{"compound": "Al2CrFeIr2Ti2", "space_group": "P-4m2, #115", "method": "r2SCAN", "bulk modulus K [GPa]": 185}
{"compound": "ZnWO4", "space_group": "P2/c", "method": "HSEsol", "bulk modulus K [GPa]": 168, "measured": "bulk modulus 145 GPa (wolframite)"}
{"compound": "sodalite-type Al3BrGe3Li4O12", "method": "r2SCAN", "bulk modulus K [GPa]": 56}
{"compound": "Li2HgSiTe4", "space_group": "I-42m", "method": "PBEsol", "bulk modulus K [GPa]": 30}
{"compound": "Br7Ta3", "space_group": "Cmce, #64", "method": "r²SCAN+rVV10", "bulk modulus K [GPa]": 21}
{"compound": "CSc3Si", "space_group": "Pm-3m, #221", "method": "r2SCAN", "bulk modulus K [GPa]": 114}
{"compound": "Li4O7P2", "space_group": "P-1, #2", "method": "r2SCAN", "bulk modulus K [GPa]": 58}
{"compound": "rutile GeO2", "space_group": "P42/mnm, #136", "method": "PBE", "bulk modulus K [GPa]": 203, "measured": "bulk modulus 250 GPa (rutile type)"}